Calculated properties

BaFeCoP2 (I-4m2) by r2SCAN → energy above the hull (EAH) 18 meV atom⁻¹, cohesive energy 4.46 eV per atom, total DOS at the Fermi energy 0.49 per eV per atom, bare electronic specific heat coefficient γ 5.75 mJ/(mol K²), mass per unit volume 5.68 g/cm3
orthorhombic PdNiTe (Pnma, orthorhombic) by PBEsol+DMFT → Sommerfeld coefficient γ 4.152 mJ/(mol K²)